Computed values

Compound & Space group & Case & Functional & Remark & Result \\
\hline
AgInSn & P6$_3$mc, No. 186 & - & DFT-LDA & - & formation energy from the elements 0.05 eV atom⁻¹ \\
Mg$_4$VPd$_{15}$ & P4/mmm, No. 123 & - & r2SCAN meta-GGA & - & density of states at the Fermi energy 0.89 per eV per atom \\
Pd$_7$Bi$_2$ & P4$_2$/mnm, No. 136 & - & r2SCAN meta-GGA & - & avg. Bader charge (Pd) -0.19 e; avg. Bader charge (Bi) 0.66 e \\
TaRuPt$_2$ & I4/mmm, No. 139 & - & r2SCAN meta-GGA & - & net magnetization 0.28 μB per atom \\
Ba$_2$ReH$_7$ & Cm, No. 8 & (001) in-plane biaxial strain of +1.6%, no out-of-plane cell relaxation & HSE06 hybrid DFT & - & theoretical band gap 2.46 eV \\
(100) BaMoFeP$_2$ surface & I$\bar{4}$m2, No. 119 & 3.9-Å-thick slab & r2SCAN meta-GGA & doubtful: it includes the strain energy of another functional's geometry & surface energy σ 1.30 J/m^2 \\
BaAg$_2$SiSe$_2$S$_2$ & C2, No. 5 & - & r²SCAN+rVV10 & - & band-gap shift per unit pressure -38.2 meV/GPa; theoretical volumetric deformation potential of the energy gap 1.59 eV; theoretical V(∂E$_g$^dir/∂V) 1.98 eV; bulk modulus 41.7 GPa \\
SrZrO$_2$S & P4mm, No. 99 & - & PET-OMAD-S (machine-learned potential) & - & V/N 18.0 Å^3/atom \\
Ga3Al5N7Sb & P3m1 & - & LAK & - & electronic DOS in a window of about ±0.4 eV centered on the Fermi energy 0.069 states/eV per atom \\
Zr$_{12}$ZnIn$_3$ & P4/mmm, No. 123 & - & r2SCAN meta-GGA & - & single-crystal elastic constant C11 145 GPa; single-crystal elastic constant C12 76.5 GPa; single-crystal elastic constant C13 76.0 GPa; single-crystal elastic constant C33 144 GPa; single-crystal elastic constant C44 69.6 GPa; single-crystal elastic constant C66 71.9 GPa \\
CdZn$_2$HgSeTe$_3$ & Cm, No. 8 & - & HSE06 hybrid DFT & - & theoretical direct gap E$_g$,dir 1.133 eV \\
Ti$_6$FeZn$_5$ & Immm, No. 71 & - & r2SCAN meta-GGA & - & ρλ figure of merit along the worst transport axis 47.8 ×10⁻¹⁶ Ω m² \\
Hf4InAsN2 & P-6m2 & - & r2SCAN meta-GGA & - & Hf 5d partial density of states at the Fermi level per eV per Hf atom 0.48; In 5s partial density of states at the Fermi level per eV per In atom 0.041; In 5p partial density of states at the Fermi level per eV per In atom 0.26; As 4s partial density of states at the Fermi level per eV per As atom 0.015; As 4p partial density of states at the Fermi level per eV per As atom 0.071; N 2p partial density of states at the Fermi level per eV per N atom 0.064 \\
Sc6AlAs2Se3 & C2/m & - & r2SCAN meta-GGA & - & V/N 20.9 Å^3/atom \\
ThGeO4 & I41/a & electrons & HSE06 + spin-orbit coupling & - & maximum PF/τ at 300 K 14 ×10¹⁰ W/(m K² s); maximum PF/τ at 600 K 33 ×10¹⁰ W/(m K² s); maximum PF/τ at 900 K 45 ×10¹⁰ W/(m K² s) \\
TaRhNiCu & I$\bar{4}$m2, No. 119 & - & MACE-MPA-0 (machine-learned potential) & - & elastic tensor component C$_{44}$ 121.7 GPa; Hill-averaged Poisson ratio 0.318; longitudinal wave velocity of the polycrystalline aggregate 5.350 km/s; isotropic aggregate V$_S$ 2.766 km/s; θ$_D$ from the mean sound velocity 385.4 K \\
C7H6INO4S & P21/c & - & r²SCAN+rVV10 & - & absolute value of eQV_zz/h at the sulfur nucleus 7.88 MHz; highest S NQR frequency 4.03 MHz; electric field gradient V$_{zz}$ at I 189 ×10²¹ V/m²; η$_Q$(I) 0.02; absolute value of eQV_zz/h at the iodine nucleus 3146 MHz; highest I NQR frequency 944 MHz \\
Sr2Co2O5 & Ima2 & - & PBE+D3 & - & net magnetization 0.13 μB per atom \\
Li$_6$NBr$_3$ & Ibca, No. 73 & point defect V$_\text{Li}$, 16f site, fractional coordinates 0.11, 0.11, 0.46 & r²SCAN with HSE06 band edges & - & PL band width W(300 K) for electron capture by the 0 state 0.53 eV \\
SrAl2Si2 & Pnma & - & r2SCAN meta-GGA & - & interband contribution to ε$_2$ at 0.5 eV 2.4; interband contribution to ε$_2$ at 0.75 eV 1.7; interband contribution to ε$_2$ at 1 eV 2.2; interband contribution to ε$_2$ at 1.25 eV 3.2; interband contribution to ε$_2$ at 1.5 eV 5.5; interband contribution to ε$_2$ at 2 eV 20 \\
Rb3LuSi2O7 & P63/mmc & - & r²SCAN shifted to the HSE06 gap & - & energy at which direct absorption first reaches 1 per micrometre 6.26 eV; theoretical energy difference ΔE (absorption onset minus band gap) 0.89 eV; energy at which direct absorption first reaches 10 per micrometre 7.84 eV; direct absorption coefficient at 589 nm 0.00 per μm; maximum theoretical PV efficiency for a 0.5-micrometer-thick absorber (direct absorption only) 0.0 % \\
Sc2TiTe4 & C2/m & - & r²SCAN+rVV10 & - & energy separation to the next valence band of the same spin 0.17 eV \\
Hg$_3$MgS$_4$ & Amm2, No. 38 & +1.2% shear deformation between [001] and [010] & HSE06 hybrid DFT & - & theoretical direct gap E$_g$,dir 1.121 eV; strain energy per atom 0.312 meV atom⁻¹; shear component of the stress tensor 0.325 GPa \\
Na$_3$PmCl$_6$ & R3, No. 146 & - & HSE06 hybrid DFT & 4f levels left out & theoretical minimum direct band gap 6.61 eV \\
KYMnO4 & Pbcm & - & r2SCAN meta-GGA & - & formation energy from the elements -2.66 eV atom⁻¹ \\
Mn$_2$PtGe & P4/mmm, No. 123 & - & r2SCAN meta-GGA & - & shear modulus 56.6 GPa; Young's modulus E 148 GPa; Poisson's ratio σ 0.31; ρ$_{calc}$ 10.6 g/cm3; bulk modulus 130 GPa; universal elastic anisotropy index 0.25 \\
Na$_2$AgCuF$_8$ & P$\bar{1}$, No. 2 & - & r2SCAN meta-GGA & - & m$_e$* (DOS) 7.4 m_0; effective density of states in the conduction band at 300 K 5e+20 cm^-3; energy difference between the first and second conduction bands 0.17 eV; m$_h$ 3.5 m_0; hole DOS mass m$_{dh}$ 9.9 m_0; valence-band effective DOS at 300 K 7.9e+20 cm^-3 \\
Cs2Pm2ZrSe6 & C2/m & - & r²SCAN+rVV10 & - & m$_e$* (DOS) 0.86 m_0; effective density of states in the conduction band at 300 K 2e+19 cm^-3; energy difference between the first and second conduction bands 0.26 eV; m$_h$ 0.74 m_0; hole DOS mass m$_{dh}$ 1.6 m_0; valence-band effective DOS at 300 K 5.1e+19 cm^-3 \\
RaPb2(CO3)2F2 & R-3m & - & r²SCAN+rVV10 shifted to the HSE06 gap & - & energy at which direct absorption first reaches 1 per micrometre 5.42 eV; theoretical energy difference ΔE (absorption onset minus band gap) 0.02 eV; energy at which direct absorption first reaches 10 per micrometre 5.42 eV; direct absorption coefficient at 589 nm 0.00 per μm; maximum theoretical PV efficiency for a 0.5-micrometer-thick absorber (direct absorption only) 0.0 % \\
4H-SiC & - & - & r2SCAN meta-GGA & - & vibrational free energy F$_{vib}$ at T = 50 K 112 meV atom⁻¹; vibrational free energy F$_{vib}$ at T = 100 K 112 meV atom⁻¹; vibrational free energy F$_{vib}$ at T = 200 K 110 meV atom⁻¹; vibrational free energy F$_{vib}$ at T = 298 K 104 meV atom⁻¹; vibrational free energy F$_{vib}$ at T = 600 K 58 meV atom⁻¹; vibrational free energy F$_{vib}$ at T = 1000 K -51 meV atom⁻¹ \\
(11$\bar{2}$4) LaPdSn surface & P6$_3$/mmc, No. 194 & - & r2SCAN meta-GGA & perhaps lowered by a distortion & surface energy σ 0.90 J/m^2 \\
delafossite AgAlO$_2$ & R$\bar{3}$m, No. 166 & - & r2SCAN meta-GGA & - & ρ$_{calc}$ 6.29 g/cm3; energy relative to the most stable decomposition products -59 meV atom⁻¹; atomisation energy per atom 5.22 eV atom⁻¹ \\